First-principles data

PtWSe4 (platinum tungsten selenide) (C2/m) by r2SCAN+rVV10 → unit cell volume (Z = 2) 270.1 Å³
Pt2Ge3Se5 (R-3m) by MACE-MPA-0 (machine-learned potential) → unit cell volume (hexagonal axes) 627.4 Å³, number of atoms in the cell 30, volume per atom 20.91 Å³
Y6IrCd5 intermetallic (Immm) by DFT (r2SCAN) → unit cell volume (Z = 2) 595.4 Å³, volume per atom 24.81 Å³
strontium nitride bromide (R-3m) by r2SCAN+rVV10 → unit cell volume (hexagonal axes, 12 atoms) 289.7 Å³